We ran r2SCAN on BaInGe$_2$ (space group Pnma) and found that its average Ba Bader charge is 1.23 e, its average In Bader charge is 0.15 e and its average Ge Bader charge is -0.69 e. When mobile electrons in ScWN$_3$ (space group P2$_1$/m) is calculated with r2SCAN with spin–orbit coupling, the maximum PF/τ at 300 K is 6.4 ×10¹⁰ W/(m K² s), the maximum PF/τ at 600 K is 19 ×10¹⁰ W/(m K² s) and the maximum PF/τ at 900 K is 31 ×10¹⁰ W/(m K² s).